First-principles data

Q: What does DFT-r2SCAN give for Pd8Ga2S (space group C2/m)?
A: The magnitude of the S quadrupole coupling constant is 2.14 MHz and the highest zero-field quadrupole resonance frequency of the S nuclei is 1.07 MHz.

Q: What does derived from first-order quasi-harmonic phonons in HSE06 (with r2SCAN's k-mesh correction) give for scheelite hafnium germanate?
A: The mean linear CTE (300–1000 K) mismatch with 5 × 10⁻⁶/K (HSE06) is 0.99 ×10⁻⁶ K⁻¹.

Q: What does DFT-r2SCAN give for TiFe2Pt (space group P4/mmm)?
A: The Ti 3d projected DOS at the Fermi level (states/eV per Ti atom) is 0.53, the Fe 3d projected DOS at the Fermi level (states/eV per Fe atom) is 0.86 and the Pt 5d projected DOS at the Fermi level (states/eV per Pt atom) is 0.18.

Task: estimate the DFT-r2SCAN result for monoclinic NaLiAlTi(PO4)3 (space group C2, monoclinic).
Answer: energy above hull (E_hull) 14 meV/atom, cohesive energy 5.65 eV atom⁻¹ and theoretical density 2.92 g/cm3

Q: What does DFT-r2SCAN give for rhombohedral CoNi3 (space group R-3m, rhombohedral)?
A: The lattice parameter a is 2.455 Å, the lattice parameter c is 24.26 Å, the theoretical density is 9.245 g/cm3, the avg. NN distance rNN is 2.455 Å and the minimum interatomic distance is 2.455 Å.

Q: What does DFT-r2SCAN give for hexagonal LaAlSn (space group P-6m2, hexagonal)?
A: The La 5d projected DOS at the Fermi level (states/eV per La atom) is 0.24, the La 4f projected DOS at the Fermi level (states/eV per La atom) is 0.043, the Al 3p projected DOS at the Fermi level (states/eV per Al atom) is 0.083, the Sn 5s projected DOS at the Fermi level (states/eV per Sn atom) is 0.031 and the Sn 5p projected DOS at the Fermi level (states/eV per Sn atom) is 0.055.

Q: What does DFT-r2SCAN give for barium monoferrite (BaFe2S4) (space group I4/m)?
A: The electron occupation of the 5p subshell per barium atom is 6.0, the occupied Ba 5p band center relative to the valence band maximum is -12.93 eV, the electron occupation of the 3d subshell per iron atom is 6.3, the occupied Fe 3d band center relative to the valence band maximum is -3.51 eV, the electron occupation of the 3p subshell per sulfur atom is 4.9 and the occupied S 3p band center relative to the valence band maximum is -2.68 eV.

Q: What does r2SCAN+rVV10 give for tetragonal Rb2PbI2F2 (space group I4/mmm, tetragonal)?
A: The electron occupation of the 4p subshell per rubidium atom is 6.0, the occupied Rb 4p band center relative to the valence band maximum is -10.03 eV, the electron occupation of the 6s subshell per lead atom is 1.9, the occupied Pb 6s band center relative to the valence band maximum is -6.20 eV, the electron occupation of the 6p subshell per lead atom is 1.0 and the occupied Pb 6p band center relative to the valence band maximum is -3.63 eV.

Task: estimate the r2SCAN+rVV10 and r2SCAN result for Ca3PCl3 (space group Pm-3m).
Answer: αe 1.91, electron polaron binding energy 73 meV, polaron effective mass m*p (electron) 0.78 m_0, Fröhlich coupling constant α for holes 1.93, hole polaron stabilization energy 74 meV and m_pol (holes) 0.83 m_0

Task: estimate the DFT-r2SCAN result for monoclinic NaLi2Np3Se6 (space group C2/m, monoclinic).
Answer: E_form -1.8 eV atom⁻¹

Task: estimate the PET-OMAD-S (machine-learned potential) result for the tetragonal Hf4MoGe3(101) surface (space group I4/mcm, tetragonal) (11.7 Å thick).
Answer: E_surf 1.9 J m⁻²

Task: estimate the Boltzmann equation in r2SCAN result for chalcopyrite ZnSiP2 (space group I-42d).
Answer: ratio of coherence conductivity κc to total lattice thermal conductivity κL at 300 K (BTE with the r2SCAN functional) 0.58 %, κL,max/κL,min at 300 K (r2SCAN, BTE) 1.01, lattice contribution to the thermal conductivity along the least conducting axis at 300 K, calculated by solving the BTE with the r²SCAN functional 27.68 W/(m K), ⟨Γ/ω⟩ (phonon BTE, r2SCAN, 300 K) 0.62 % and average κL (r2SCAN, 300 K) 27.7 W/(m K)

Task: estimate the PET-MAD-S 1.6 (machine-learned potential) result for orthorhombic AgAl7 (space group Cmmm, orthorhombic).
Answer: Voigt–Reuss–Hill shear modulus 41.34 GPa, aggregate Young's modulus Y (VRH) 107.7 GPa, Poisson's ratio from the Hill-averaged bulk and shear moduli 0.302, longitudinal wave speed cL in a polycrystal 6.156 km/s, transverse elastic wave velocity in the polycrystal 3.275 km/s and Debye temperature derived from elastic moduli 432.5 K

Task: estimate the DFT-HSE06 result for orthorhombic CsSrScF6 (space group Imma, orthorhombic).
Answer: calculated smallest direct band-gap energy Eg,dir 8.45 eV and calculated SOC-corrected band gap 8.44 eV

Task: estimate the TPSSh result for monoclinic ordered BeSnP1.5Sb0.5 (space group C2, monoclinic).
Answer: calculated Eg 0.9 eV

Task: estimate the DFT-r2SCAN result for La3Ni6Ga2 (space group Im-3m).
Answer: La 5d projected DOS at the Fermi level (states/eV per La atom) 0.75, La 4f projected DOS at the Fermi level (states/eV per La atom) 0.12, Ni 3d projected DOS at the Fermi level (states/eV per Ni atom) 0.41, Ga 4s projected DOS at the Fermi level (states/eV per Ga atom) 0.035 and Ga 4p projected DOS at the Fermi level (states/eV per Ga atom) 0.71

Task: estimate the PBEsol+D3(BJ) result for orthorhombic BaO4Br2 (space group Ccce, orthorhombic) (remark: doubtful: it relaxed to a cell whose proportions differ from the given one's by over 8%).
Answer: conduction-band effective mass 0.58 m_0

Task: estimate the DFT (LDA) result for the (100) face of orthorhombic In3SbTe2 (IST) (space group Immm, orthorhombic) (6.5 Å thick).
Answer: vacuum work function 4.5 eV

Q: What does DFT-r2SCAN give for orthorhombic Cu3Al (space group Pmmm, orthorhombic)?
A: The E_form is -0.1 eV atom⁻¹.
As measured, Cu3Al (phase not stated) has a formation enthalpy of -16.8 kcal/mol (298 K).

Task: estimate the v2-sregTM result for L12 CrPt3 (space group Pm-3m).
Answer: density of states N(E) averaged over approximately EF ± 0.2 eV 1.189 states/eV per atom, spin polarisation near the Fermi level 51.83 % and largest atomic spin magnetic moment 2.824 μ_B
Measurements on it find an ordered moment of 2.22 μB (for Cr, 300 K, ordered alloy).

Q: What does DFT-r2SCAN give for Ca in contact with AlP(110)?
A: The interface energy per unit area is -1.96 J m⁻².

Q: What does r2SCAN + spin-orbit coupling give for orthorhombic Y2FeSi2 (space group Immm, orthorhombic)?
A: The magnetic anisotropy constant K is 0.13 MJ/m³ and the E_MCA is 0.080 meV per magnetic atom.

Task: estimate the r2SCAN+U result for tetragonal LiMg2MnO4 (space group I-4m2, tetragonal).
Answer: volume 9 Å³/atom

Task: estimate the DFT-r2SCAN result for hexagonal MgHf4InN2 (space group P-6m2, hexagonal) (remark: metallic, and in good metals electrons carry most of the heat).
Answer: electronic part of the thermal conductivity at 300 K derived from the electrical resistivity via the W–F law 15 W/(m K), B/G 1.55, speed of sound (longitudinal) 4.84 km/s, transverse elastic wave velocity vt 2.85 km/s, average sound speed v_avg 3.16 km/s, characteristic Debye temperature Θ 366 K and κ_min 0.89 W/(m K)